DFT results

| formula | space group | case | theory | remark | result |
|---|---|---|---|---|---|
| Cs1 S2 Yb1 | R-3m, rhombohedral | - | r²SCAN+rVV10 | - | Vzz at the Cs nucleus -18.4 ×10²¹ V/m²; EFG asymmetry parameter η at the Cs site 0.00; Cs quadrupolar coupling constant CQ (absolute value) 1.53 MHz; maximum cesium nuclear quadrupole resonance (NQR) frequency 0.328 MHz; Vzz at the S nucleus 1.73 ×10²¹ V/m²; EFG asymmetry parameter η at the S site 0.10 |
| C26H36N2O2 | P-1, triclinic | - | r²SCAN+rVV10 | - | distance to the convex hull 119 meV/atom; cohesive energy (E_coh) 4.69 eV/atom; crystallographic density Dx 1.32 g/cm3 |
| Ba1 Br6 Pb2 | P-31m, trigonal | - | r²SCAN+rVV10 shifted to the HSE06 gap | - | photon energy hν at the 1 per micron onset of direct absorption 4.42 eV; calculated excess of the optical onset over the energy gap 0.35 eV; photon energy hν at the 10 per micron onset of direct absorption 4.68 eV; 589 nm absorption coefficient due to k-conserving transitions 0.00 per μm; theoretical maximum power conversion efficiency of a 0.5 μm thick solar cell from direct absorption 0.0 % |
| Cl5 Cs2 F1 Pb2 | Amm2, orthorhombic | - | r²SCAN+rVV10 shifted to the HSE06 gap | - | index of refraction for a-polarized light (589 nm) 2.05; RI at 589 nm (along b) 1.87; c-axis refractive index at 589 nm 2.02 |
| Bi1 Cr2 O8 Ta1 | Cmmm, orthorhombic | - | r²SCAN+U | - | V/N 11.3 A^3/atom |
| Ta2NiSe5 | Cmcm | holes | r²SCAN + spin-orbit coupling | The undoped crystal's own electrons and holes change the coefficient by 10 μV/K or more up to 10²⁰ per cm³ at 300 K, up to 10²¹ at 600 K and up to 10²¹ at 900 K, and the second set's often at heavier doping and lower temperature too. Those values, of which some even have their sign reversed, hang on the overlap, and on giving electrons and holes the same relaxation time. r2SCAN can close a real gap | maximum PF/τ at room temperature 5.5 ×10¹⁰ W/(m K² s); maximum PF/τ at 600 K 3.9 ×10¹⁰ W/(m K² s); maximum PF/τ at 900 K 1.4 ×10¹⁰ W/(m K² s) |
| ordered RhSb0.75As0.25 | Pm, monoclinic | - | DFT (r2SCAN) | - | unscreened free-carrier plasma energy ħω_p 3.12 eV; minimum unscreened plasma energy over polarizations 2.80 eV; lowest bulk plasmon energy 19.55 eV; opaque-surface solar absorptance α_sol 49 %; visible light transmittance of a 10 nm film 24 %; width of the hyperbolic region 0.00 eV |
| As2 Cd1 Li2 Mg1 | P-4m2, tetragonal | - | MACE-MPA-0+D3(BJ) (machine-learned potential) | - | lowest Γ-point phonon frequency excluding acoustic modes (imaginary reported as negative) 74.56 cm-1 |
| C6H6CuIN2O | P2_1/c, monoclinic | - | r²SCAN+rVV10 | - | effective mass of holes in the b direction 0.45 m₀; hole effective mass along [001] 14 m₀ |
| Hf2TiTe4 | C2/m | - | r²SCAN+rVV10 | - | calculated band-gap energy (incl. SOC) 0.00 eV |
| Al1 Ba1 Cu2 | R-3m, rhombohedral | +2.25% uniaxial strain along [0001] | HSEsol | - | V/N 23.2 A^3/atom |
| PtN2S2 | C2/m | C on N's site | r²SCAN+rVV10 with HSE06 band edges | - | number of unpaired electrons in the +1 charge state 0.00; number of unpaired electrons in the 0 charge state 1; number of unpaired electrons in the -1 charge state 0.00 |
| Mg2Pd2Al | Immm | - | DFT (r2SCAN) | - | Pd 4d projected DOS at the Fermi level (states/eV per Pd atom) 0.14; Al 3p projected DOS at the Fermi level (states/eV per Al atom) 0.63 |
| Cd1 Mg1 O4 Zn2 | Pmm2, orthorhombic | - | DFT-PBEsol | doubtful | hole effective mass (harmonic mean over directions) 0.536 m₀ |
| Mg2 O3 Sr1 | Immm, orthorhombic | n-type carriers | HSE06 + spin-orbit coupling | - | Seebeck coefficient at 900 K and a carrier concentration of 1e+18 cm⁻³ -526 uV/K; Seebeck coefficient at 900 K and a carrier concentration of 1e+19 cm⁻³ -330 uV/K; Seebeck coefficient at 900 K and a carrier concentration of 1e+20 cm⁻³ -154 uV/K |
| Ti5PtZn2 | I4/mmm | (100) surface, 7.6 Å film | HISS | - | calculated bandgap 0.00 eV |